DFT results

formula	space group	case	functional	remark	magnetic moment per atom [μB/atom]
As2 S2 Se1	Pnma	-	r2SCAN+rVV10	-	0.0
N3 Sc2 Ti2	R-3m	-	r2SCAN	-	0.0
Ag2 Bi1 Ge1 O5	Pbca	-	r2SCAN+rVV10	-	0.0
mawsonite Cu6Fe2SnS8	-	-1.5% (001) biaxial strain	r2SCAN	not the ground state	0.4